DFT results

formula & symmetry & case & method & remark & result \\
\hline
CZTSe & I-42m & Sn on the Zn site (SnZn) & r2SCAN with HSE06 band edges & further charges may be stable & E(1+/2+) - E$_{VBM}$ 0.35 eV; E$_{CBM}$ - E(1+/2+) 0.26 eV \\
Zn$_{2}$MgTe$_{3}$ & Cc & substitutional Li impurity at the Mg site (LiMg) & r2SCAN+rVV10 with HSE06 band edges & - & E(1-/0) - E$_{VBM}$ 0.08 eV; E$_{CBM}$ - E(1-/0) 2.51 eV \\
HfBa$_{3}$F$_{10}$ & Cmcm & F monovacancy (VF), site 8f at 0 0.4 0.04 & r2SCAN with HSE06 band edges & - & E(0/1+) - E$_{VBM}$ 7.54 eV; E$_{CBM}$ - E(0/1+) 1.41 eV; E(1-/0) - E$_{VBM}$ 8.45 eV; E$_{CBM}$ - E(1-/0) 0.50 eV \\
MgHgSi2P4 & I-4 & Li on Mg's site & r2SCAN with HSE06 band edges & - & E(1-/0) - E$_{VBM}$ 0.14 eV; E$_{CBM}$ - E(1-/0) 2.06 eV \\
HfI4 & C2/c & Te on I's site, site 8f at 0.17 0.12 0.37 & r2SCAN+rVV10 with HSE06 band edges & - & E(0/1+) - E$_{VBM}$ 0.69 eV; E$_{CBM}$ - E(0/1+) 2.17 eV; E(1-/0) - E$_{VBM}$ 1.26 eV; E$_{CBM}$ - E(1-/0) 1.60 eV \\
CdZn3S4 & P-43m & Cd vacancy & DFT-HSE06 & further charges may be stable & E(2+/4+) - E$_{VBM}$ 0.03 eV; E$_{CBM}$ - E(2+/4+) 2.91 eV; E(0/2+) - E$_{VBM}$ 0.70 eV; E$_{CBM}$ - E(0/2+) 2.24 eV; E(2-/0) - E$_{VBM}$ 1.13 eV; E$_{CBM}$ - E(2-/0) 1.81 eV \\
Sr$_{3}$P$_{6}$O$_{6}$N$_{8}$ & P-3 & N on the O site (NO) & DFT-HSE06 & - & E(0/1+) - E$_{VBM}$ 0.15 eV; E$_{CBM}$ - E(0/1+) 5.86 eV; E(1-/0) - E$_{VBM}$ 1.31 eV; E$_{CBM}$ - E(1-/0) 4.70 eV \\
TmLaO$_{3}$ & Pnma & La on the Tm site (LaTm) & DD-RSH-CAM & 4f levels left out & E(4-/3-) - E$_{VBM}$ 6.85 eV; E$_{CBM}$ - E(4-/3-) 0.90 eV \\
Ti$_{2}$Sr$_{5}$N$_{6}$ & C2/c & substitutional C impurity at the N site (CN), site 8f at 0.21 0.1 0.43 & DFT-HSE06 & - & E(1-/0) - E$_{VBM}$ 1.21 eV; E$_{CBM}$ - E(1-/0) 1.38 eV \\
In$_{2}$Ba$_{4}$Te$_{2}$Se$_{5}$ & P4/mbm & Ba monovacancy (VBa), site 4g at 0.15 0.66 0 & r2SCAN+rVV10 with HSE06 band edges & further charges may be stable & E(2-/1-) - E$_{VBM}$ 0.95 eV; E$_{CBM}$ - E(2-/1-) 1.72 eV \\
LuBiO3 & C2/c & O vacancy, site 8f at 0.15 0.04 0.83 & DD-RSH-CAM & further charges may be stable & E(0/2+) - E$_{VBM}$ 3.57 eV; E$_{CBM}$ - E(0/2+) 1.33 eV; E(2-/0) - E$_{VBM}$ 4.03 eV; E$_{CBM}$ - E(2-/0) 0.87 eV \\
calcium selenogallate & Fddd & substitutional Li impurity at the Ca site (LiCa), site 16g at 0.12 0.12 0.37 & r2SCAN with HSE06 band edges & further charges may be stable & E(1-/0) - E$_{VBM}$ 0.43 eV; E$_{CBM}$ - E(1-/0) 2.60 eV \\
AGGS & I-4 & Ga monovacancy (VGa) & r2SCAN with HSE06 band edges & further charges may be stable & E(2-/1-) - E$_{VBM}$ 1.81 eV; E$_{CBM}$ - E(2-/1-) 1.26 eV; E(3-/2-) - E$_{VBM}$ 2.02 eV; E$_{CBM}$ - E(3-/2-) 1.05 eV \\
galena (lead sulfide) & Fm-3m & Ta interstitial (Ta$_\text{i}$) & DFT-HSE06 & further charges may be stable & E(4+/5+) - E$_{VBM}$ 0.78 eV; E$_{CBM}$ - E(4+/5+) 0.03 eV; E(3+/4+) - E$_{VBM}$ 0.79 eV; E$_{CBM}$ - E(3+/4+) 0.02 eV; E(2+/3+) - E$_{VBM}$ 0.81 eV; E$_{CBM}$ - E(2+/3+) 0.00 eV \\
Y$_{2}$MoO$_{12}$Se$_{3}$ & P-1 & H interstitial (H$_\text{i}$) & DD-RSH-CAM & further charges may be stable & E(0/1+) - E$_{VBM}$ 3.09 eV; E$_{CBM}$ - E(0/1+) 2.29 eV; E(1-/0) - E$_{VBM}$ 4.86 eV; E$_{CBM}$ - E(1-/0) 0.51 eV \\
inverse spinel MgGa2O4 & Imma & Cl on O's site, site 8i at 0.24 0.25 0.0 & DFT-HSE06 & - & E(0/1+) - E$_{VBM}$ 4.51 eV; E$_{CBM}$ - E(0/1+) 0.04 eV \\
MgCdSe2 & R3m & Li on Mg's site & DD-RSH-CAM & further charges may be stable & E(1-/1+) - E$_{VBM}$ 0.64 eV; E$_{CBM}$ - E(1-/1+) 2.38 eV \\
GeNb$_{2}$O$_{6}$ & Cc & substitutional Ga impurity at the Ge site (GaGe) & r2SCAN with HSE06 band edges & - & E(0/1+) - E$_{VBM}$ 1.56 eV; E$_{CBM}$ - E(0/1+) 1.13 eV; E(1-/0) - E$_{VBM}$ 1.80 eV; E$_{CBM}$ - E(1-/0) 0.89 eV \\
BiAg$_{2}$SbSe$_{4}$ & Imma & substitutional F impurity at the Se site (FSe), site 8i at 0.24 0.25 0.0 & r2SCAN with HSE06 band edges & further charges may be stable & E(1-/1+) - E$_{VBM}$ 0.63 eV; E$_{CBM}$ - E(1-/1+) 0.03 eV \\
BeCd$_{3}$S$_{4}$ & P-43m & substitutional Ni impurity at the Cd site (NiCd) & DFT-HSE06 & - & E(1-/0) - E$_{VBM}$ 2.31 eV; E$_{CBM}$ - E(1-/0) 0.44 eV \\
Zr$_{3}$O$_{3}$N$_{2}$ & Cm & N self-interstitial (N$_\text{i}$) & DFT-HSE06 & further charges may be stable & E(1+/3+) - E$_{VBM}$ 1.34 eV; E$_{CBM}$ - E(1+/3+) 2.54 eV; E(0/1+) - E$_{VBM}$ 1.41 eV; E$_{CBM}$ - E(0/1+) 2.47 eV; E(1-/0) - E$_{VBM}$ 1.84 eV; E$_{CBM}$ - E(1-/0) 2.04 eV \\
tetragonal potassium borohydride & - & H monovacancy (VH) & r2SCAN with HSE06 band edges & - & E(0/1+) - E$_{VBM}$ 3.25 eV; E$_{CBM}$ - E(0/1+) 4.15 eV; E(1-/0) - E$_{VBM}$ 6.24 eV; E$_{CBM}$ - E(1-/0) 1.17 eV \\
Pt$_{2}$RbS$_{3}$ & R-3m & substitutional Br impurity at the S site (BrS) & r2SCAN with HSE06 band edges & - & E(0/1+) - E$_{VBM}$ 1.23 eV; E$_{CBM}$ - E(0/1+) 0.94 eV; E(1-/0) - E$_{VBM}$ 1.86 eV; E$_{CBM}$ - E(1-/0) 0.31 eV \\
zinc-blende GaAs & F-43m & Sr on Ga's site & DD-RSH-CAM & - & E(0/1+) - E$_{VBM}$ 0.26 eV; E$_{CBM}$ - E(0/1+) 1.27 eV; E(1-/0) - E$_{VBM}$ 0.56 eV; E$_{CBM}$ - E(1-/0) 0.97 eV \\